With PBEsol, we obtain for A15 Mo3Sn [Pm-3n, #223] a unit cell volume (8 atoms) of 129.7 Å³.